Computed values

According to r2SCAN+rVV10, ordered Ca3SbAs0.5P0.5 (P21/c) has an elastic constant (C46) of -0.6 GPa.
According to r2SCAN meta-GGA, the scandium magnesium oxide Sc3MgO (Cm) has an electrons per atom (filled shells, Sc 3d) of 1.9, a band centre from the Fermi level (filled shells, Sc 3d) of -1.37 eV, an electrons per atom (filled shells, O 2p) of 4.9 and a band centre from the Fermi level (filled shells, O 2p) of -6.34 eV.
According to HSE06 + SOC, holes in strontianite (SrCO3) (Pnma) has a Seebeck coefficient at 300 K (doping 1e+18 per cm³) of 703 μV/K, a Seebeck coefficient at 300 K (doping 1e+19 per cm³) of 505 μV/K, a Seebeck coefficient at 300 K (doping 1e+20 per cm³) of 308 μV/K and a Seebeck coefficient at 300 K (doping 1e+21 per cm³) of 125 μV/K.
According to r2SCAN meta-GGA, the Cr-Ir compound CrIr3 (Pm-3m) has a volume of 13.8 Å³ per atom.
At the r2SCAN with HSE06 band edges level, Al vacancy in GaAl3N4 (Cm) (site 2a at 0.75 0 0.08, in the growth that favours it most) shows a formation energy with Fermi level at valence band top (charge +3) of 4.94 eV, a formation energy with Fermi level at valence band top (charge -2) of 11.45 eV and a formation energy with Fermi level at valence band top (charge -3) of 14.53 eV.
According to r2SCAN+rVV10, ordered Mg0.5Cd0.5O (R-3m) has a shear modulus of 80 GPa and a Young's modulus of 204 GPa.
At the r2SCAN meta-GGA level, the yttrium iridium antimonide YIrSb (Pnma) shows a plasma frequency of 3.66 eV, a rms Fermi velocity of 4.99 ×10⁵ m/s, a resistivity times mean free path of 19.4 ×10⁻¹⁶ Ω m², a lowest plasma frequency of 2.88 eV, a highest plasma frequency of 4.68 eV and a resistivity times mean free path along best axis of 11.6 ×10⁻¹⁶ Ω m².
According to DFT (PBEsol), Cr3Si-type V3Pt (+2.4% biaxial strain parallel to (001)) has a lowest optical phonon at the zone centre (negative if imaginary) of 82.38 cm⁻¹.